Calculated properties

Within r2SCAN, Fe2HfSb [Fm-3m] is found to have a convex hull distance ΔE_hull of 219 meV/atom, an E_coh per atom of 4.65 eV/atom, a density of states at the Fermi level of 0.29 per eV per atom, a bare Sommerfeld coefficient of 2.76 mJ/(mol K²), a density ρ of 11.3 g/cc and a SOC-corrected formation energy of -0.092 eV/atom.
ZrS [P63/mmc] was studied in r2SCAN, where its convex hull distance ΔE_hull equals 104 meV/atom, its E_coh per atom equals 6.08 eV/atom, its density of states at the Fermi level equals 0.42 per eV per atom, its bare Sommerfeld coefficient equals 1.98 mJ/(mol K²) and its density ρ equals 5.78 g/cc.
Within r2SCAN, Y5Rh2Bi [I4/mcm, tetragonal] is found to have a convex hull distance ΔE_hull of 25 meV/atom, an E_coh per atom of 4.99 eV/atom, a density of states at the Fermi level of 0.80 per eV per atom, a bare Sommerfeld coefficient of 15.04 mJ/(mol K²), a density ρ of 6.89 g/cc and a SOC-corrected formation energy of -0.757 eV/atom.
Within r2SCAN, Zr5Rh [C2/m, monoclinic] is found to have a convex hull distance ΔE_hull of 37 meV/atom, an E_coh per atom of 5.91 eV/atom, a density of states at the Fermi level of 1.12 per eV per atom, a bare Sommerfeld coefficient of 15.84 mJ/(mol K²) and a density ρ of 7.29 g/cc.
Within r2SCAN, Li2IrGa [F-43m] is found to have a convex hull distance ΔE_hull of 0.0 meV/atom, an E_coh per atom of 3.73 eV/atom, a density of states at the Fermi level of 0.27 per eV per atom, a bare Sommerfeld coefficient of 2.52 mJ/(mol K²), a density ρ of 8.74 g/cc and a SOC-corrected formation energy of -0.430 eV/atom.
Within r2SCAN, Zr2Fe5GaB2 [P4/mbm, tetragonal] is found to have a convex hull distance ΔE_hull of 202 meV/atom, an E_coh per atom of 5.25 eV/atom, a density of states at the Fermi level of 0.60 per eV per atom, a bare Sommerfeld coefficient of 14.2 mJ/(mol K²) and a density ρ of 7.46 g/cc.
HfMnAu6 [C2/m, monoclinic] was studied in r2SCAN, where its convex hull distance ΔE_hull equals 43 meV/atom, its E_coh per atom equals 4.11 eV/atom, its density of states at the Fermi level equals 0.33 per eV per atom, its bare Sommerfeld coefficient equals 6.24 mJ/(mol K²), its density ρ equals 16.76 g/cc and its SOC-corrected formation energy equals -0.359 eV/atom.
Within r2SCAN, Mg2RhPt [P4/mmm] is found to have a convex hull distance ΔE_hull of 28 meV/atom, an E_coh per atom of 4.34 eV/atom, a density of states at the Fermi level of 0.31 per eV per atom, a bare Sommerfeld coefficient of 2.96 mJ/(mol K²), a density ρ of 9.58 g/cc and a SOC-corrected formation energy of -0.685 eV/atom.
BaCa2Pd9 [R-3m, rhombohedral] was studied in r2SCAN, where its convex hull distance ΔE_hull equals 0.0 meV/atom, its E_coh per atom equals 4.15 eV/atom, its density of states at the Fermi level equals 0.76 per eV per atom, its bare Sommerfeld coefficient equals 21.5 mJ/(mol K²) and its density ρ equals 8.58 g/cc.
Within r2SCAN, CrPd2Pt9 [P4/mmm, tetragonal] is found to have a convex hull distance ΔE_hull of 1 meV/atom, an E_coh per atom of 5.38 eV/atom, a density of states at the Fermi level of 1.53 per eV per atom, a bare Sommerfeld coefficient of 43.4 mJ/(mol K²), a density ρ of 18.59 g/cc and a SOC-corrected formation energy of -0.140 eV/atom.
Within r2SCAN, BaPt6Ga12 [R-3m, rhombohedral] is found to have a convex hull distance ΔE_hull of 39 meV/atom, an E_coh per atom of 4.33 eV/atom, a density of states at the Fermi level of 0.22 per eV per atom, a bare Sommerfeld coefficient of 9.7 mJ/(mol K²), a density ρ of 10.7 g/cc and a SOC-corrected formation energy of -0.622 eV/atom.
AcNpPO2 [Cmcm, orthorhombic] was studied in r2SCAN, where its convex hull distance ΔE_hull equals 6 meV/atom, its E_coh per atom equals 6.30 eV/atom, its density of states at the Fermi level equals 0.007 per eV per atom, its bare Sommerfeld coefficient equals 0.080 mJ/(mol K²), its density ρ equals 9.06 g/cc and its SOC-corrected formation energy equals -2.914 eV/atom.
Mg5Ga3 [I4/mcm] was studied in r2SCAN, where its convex hull distance ΔE_hull equals 29 meV/atom, its E_coh per atom equals 2.26 eV/atom, its density of states at the Fermi level equals 0.33 per eV per atom, its bare Sommerfeld coefficient equals 6.24 mJ/(mol K²) and its density ρ equals 3.42 g/cc.
Ba3PdIn2 [C2/c, monoclinic] was studied in r2SCAN, where its convex hull distance ΔE_hull equals 42 meV/atom, its E_coh per atom equals 3.04 eV/atom, its density of states at the Fermi level equals 0.65 per eV per atom, its bare Sommerfeld coefficient equals 9.12 mJ/(mol K²) and its density ρ equals 5.44 g/cc.
Within r2SCAN, Y4MgAg2Zn [R-3m] is found to have a convex hull distance ΔE_hull of 25 meV/atom, an E_coh per atom of 3.44 eV/atom, a density of states at the Fermi level of 0.84 per eV per atom, a bare Sommerfeld coefficient of 15.76 mJ/(mol K²) and a density ρ of 5.61 g/cc.
Within r2SCAN, La7Y2 [P-31m] is found to have a convex hull distance ΔE_hull of 17 meV/atom, an E_coh per atom of 3.96 eV/atom, a density of states at the Fermi level of 1.16 per eV per atom, a bare Sommerfeld coefficient of 24.66 mJ/(mol K²) and a density ρ of 5.66 g/cc.